Simulation summary

[r²SCAN] Rb4B6Sb11 (space group F23), temperature: 300: proportion of heat-carrying phonon scattering due to four-phonon interactions in an r2SCAN BTE calculation at 300 K = 5.0 %, Λ50 at 300 K (phonon BTE, r2SCAN) = 25.8 nm